Computed values

Calculations on orthorhombic TaCo₃ (Pmmn) with GGA-PBEsol yield a formation enthalpy of -0.21 eV per atom.
With LDA, we obtain for cubic double perovskite Sr₂AlTaO₆ (remark: doubtful: it includes the strain energy of another functional's geometry) a formation enthalpy of -3.51 eV per atom.
Calculations on MgMn2Rh2P4 (P21/m) with r2SCAN+rVV10 yield a formation enthalpy of -0.63 eV per atom.
Calculations on FeReF6 (C2/m) with r2SCAN+U yield a formation enthalpy of -2.41 eV per atom.